At the r²SCAN with hybrid band edges level, the a-In0.8Hf0.2O1.6–GaN interface (remark: a learned potential made the glass; this method failed a lab check: barrier for electrons) shows a CBO (In0.8Hf0.2O1.6 relative to GaN) of -1.213 eV.

According to r²SCAN+rVV10 with HSE06 band edges, the Co(0001)–monolayer WS2 interface (remark: this method failed a lab check: a barrier's change between two contacts, against spectra) has a ΦBn of 0.737 eV and a ΦBp of 1.33 eV.

According to r²SCAN+rVV10 with HSE06 band edges, the interface between Tl(0001) and CaO(001) has a ΦBn of 2.74 eV.

According to r²SCAN+rVV10 with HSE06 band edges, Au(001) on Si2N2O(110) (sinoite structure) has a ΦBn of 4.52 eV.

According to r²SCAN+rVV10 with HSE06 band edges, CoSi2(110) (Fm-3m)/Ca2GeO4(010) (Pnma) (remark: this method failed a lab check: a barrier's change between two metals on one substrate) has a ΦBn of 1.32 eV and a ΦBp of 4.13 eV.

According to r²SCAN+rVV10 with HSE06 band edges, LaSn3(110) (Pm-3m)/BaTiO3(11-20) (R3m) (remark: this method failed a lab check: a barrier's change between two metals on one substrate) has a ΦBn of 0.216 eV and a ΦBp of 3.45 eV.

According to r²SCAN+rVV10 with HSE06 band edges, Ti3AlN(100) (Pm-3m)/InGaSb2(001) (P-4m2) [zincblende (100)] (remark: this method failed a lab check: a barrier's change between two metals on one substrate) has a ΦBn of 0.08 eV and a ΦBp of 0.03 eV.

At the r²SCAN with HSE06 band edges level, RhAs on 3C-SiC(110) (remark: this method failed its lab check) shows a ΦBn of 0.82 eV and a ΦBp of 1.41 eV.

According to r²SCAN+rVV10 with HSE06 band edges, the interface between Ag(111) and BaSO4(001) has a ΦBn of 4.02 eV.

At the r²SCAN+rVV10 with HSE06 band edges level, HoS(100) (Fm-3m)/LiI(100) (Fm-3m) (remark: this method failed a lab check: a barrier's change between two metals on one substrate; 4f levels left out) shows a ΦBn of 0.66 eV and a ΦBp of 4.31 eV.

According to r²SCAN+rVV10 with HSE06 band edges, RhSi(110) (P2_13)/GaN(110) (F-43m) (remark: this method failed a lab check: a barrier's change between two metals on one substrate) has a ΦBn of 0.80 eV and a ΦBp of 2.21 eV.

According to r2SCAN, substitutional C on the As site at the Pt(001)/GaAs(001) interface (1.56×10¹⁴/cm²) (remark: an idealized interface; this method failed its lab check on Si and Ge) has an n-type Schottky barrier height of 0.74 eV and a Schottky barrier height to p-type material, φBp of 0.22 eV.

At the r²SCAN+rVV10 with HSE06 band edges level, P4/mbm V3B2(100) on Fm-3m KBr(100) (remark: this method failed a lab check: a barrier's change between two metals on one substrate) shows a ΦBn of 1.00 eV and a ΦBp of 4.52 eV.

At the r²SCAN+rVV10 with HSE06 band edges level, CrB(010) (Cmcm)/BP(100) (F-43m) (remark: this method failed a lab check: a barrier's change between two metals on one substrate) shows a ΦBn of 0.954 eV and a ΦBp of 0.996 eV.

At the r²SCAN+rVV10 with HSE06 band edges level, Ti3AlC2(0001) (P6_3/mmc)/NdOCl(001) (P4/nmm) (remark: this method failed a lab check: a barrier's change between two metals on one substrate; 4f levels left out) shows a ΦBn of 1.38 eV and a ΦBp of 4.55 eV.

At the r²SCAN+rVV10 with HSE06 band edges level, the Cd(10-10)–monolayer WS2 interface (remark: this method failed a lab check: a barrier's change between two contacts, against spectra) shows a ΦBn of 0.496 eV and a ΦBp of 1.57 eV.